Computed values

crystal & symmetry & case & expt. & method & remark & result \\
\hline
SnPbTe$_{2}$ & R3m & - & - & r2SCAN+rVV10 & - & Pb phonon band center 59 cm-1; Sn phonon band center 82 cm-1; Te phonon band center 85 cm-1 \\
RbHSO$_{4}$ & P2$_{1}$/c & - & - & r²SCAN & - & number of electrons in occupied 4p states per Rb atom 6.0; rubidium 4p band centre (filled states only, valence band top at zero) -8.04 eV; number of electrons in occupied 1s states per H atom 0.4; hydrogen 1s band centre (filled states only, valence band top at zero) -8.17 eV; number of electrons in occupied 3p states per S atom 1.3; sulfur 3p band centre (filled states only, valence band top at zero) -5.90 eV \\
ML tin diselenide contacted by osmium(10$\bar{1}$0) & - & - & - & r2SCAN+rVV10 & the sheet didn't stay whole & unrelaxed separation energy per unit area 5.615 J m⁻²; interfacial separation d$_{int}$ 1.65 angstrom; work function Φ of the contact 5.230 eV; vacuum-level shift ΔE$_{vac}$ upon sheet adsorption 0.155 eV \\
ZnNiCoGe & F$\bar{4}$3m & - & - & r²SCAN & - & Im ε$_{inter}$ at ħω = 0.5 eV 8.5; Im ε$_{inter}$ at ħω = 0.75 eV 7.8; Im ε$_{inter}$ at ħω = 1 eV 10; Im ε$_{inter}$ at ħω = 1.25 eV 11; Im ε$_{inter}$ at ħω = 1.5 eV 11; Im ε$_{inter}$ at ħω = 2 eV 14 \\
IrMnMg$_{2}$O$_{6}$ & R3 & - & - & HSE & - & calculated direct band gap 0.66 eV \\
cobalt(100) [Fm$\bar{3}$m] contact on gallium arsenide (100) [F$\bar{4}$3m] & - & - & Co on GaAs: Schottky barrier for electrons = 0.83 eV (film, 1e+16 carriers per cm³, MOCVD-grown GaAs, metal deposited in UHV, I-V), Schottky barrier for holes = 0.61 eV (single crystal, (100) face, p-type, I-V) & r2SCAN+rVV10 with HSE06 band edges & this method failed a lab check: a barrier's change between two metals on one substrate & electron barrier height 1.06 eV; hole barrier height 0.247 eV \\
Ge$_{3}$Sb$_{4}$O$_{12}$ & I$\bar{4}$3d & Ge_Sb + Sb_Ge antisite pair, charge: 0 & - & r²SCAN & - & E$_{f}$ (close antisite pair) 2.82 eV \\
Ti$_{2}$CN & R$\bar{3}$m & - & - & r²SCAN & - & unscreened Drude plasma energy 6.32 eV; smallest eigenvalue of the unscreened plasma frequency tensor 6.14 eV; lowest plasmon energy 12.21 eV; total solar absorptance of an opaque surface 47 %; daylight transmittance of a 10 nm film 51 %; bandwidth of hyperbolic dispersion 0.00 eV \\
Rh$_{4}$YMg & F$\bar{4}$3m & - & - & PET-OMAD-S (machine-learned potential) & - & polycrystalline longitudinal sound velocity 5.395 km/s; v$_{t}$ (polycrystal) 2.801 km/s; elastic-constant Debye temperature T$_{D}$ 367.3 K \\
PaCe$_{4}$P$_{5}$ & I4/m & - & - & r²SCAN & - & density of states at the Fermi level with spin-orbit coupling 0.81 per eV per atom \\
Ti$_{3}$MnTe$_{6}$ & R$\bar{3}$ & - & - & r²SCAN & metallic, and in good metals electrons carry most of the heat & Pugh's ratio B/G 1.42; longitudinal sound velocity 3.56 km/s; shear wave velocity 2.14 km/s; average sound velocity 2.37 km/s; Debye temp. 237 K; minimum lattice contribution to the thermal conductivity 0.49 W m-1 K-1 \\
isokite (MgCaPO$_{4}$F) & - & +1.12% shear strain between [100] and [010] & unstrained MgCaPO4F (isokite, C2/c): refractive index = 1.594 (at 589 nm, monoclinic) & HSE06+BSE & - & ground-state direct-exciton binding energy 1.033 eV; refractive index at 589 nm including excitonic effects 1.700 \\
CoNiP & Pnma & - & - & r²SCAN & - & closest Ni–P contact distance 2.13 angstrom; closest Co–P contact distance 2.23 angstrom \\
(011) Au$_{3}$PdY$_{4}$ surface & Pmm2 & half a plane of Au termination above Au and Y and, on the other side, half a plane of Au termination above Y & - & r²SCAN & - & mean E$_{surf}$ 1.40 J m⁻²; directionally averaged mean tensile surface stress f 0.3 N/m \\
La$_{4}$GeAsS$_{2}$ & P2/m & - & - & r2SCAN+rVV10 & - & C46 20.0 GPa \\
ordered FeCo$_{2}$Al$_{0.5}$In$_{0.5}$ & P4/nmm & - & - & r²SCAN & - & total magnetic moment per atom 1.30 μB/atom \\